Q: What does GGA-PBEsol give for NiRu [#123]?
A: The unit cell volume (2 atoms) is 23.81 Å³.

Q: What does MACE-MPA-0 (machine-learned potential) give for LuO3Y [#62]?
A: The unit cell volume (20 atoms) is 272.3 Å³.